At the r2SCAN meta-GGA level, Hf₂Ti₃Ir in P6₃/mmc shows a hafnium 5d density of states at the Fermi energy per eV per hafnium atom of 1.09, a titanium 3d density of states at the Fermi energy per eV per titanium atom of 1.34 and an iridium 5d density of states at the Fermi energy per eV per iridium atom of 0.096.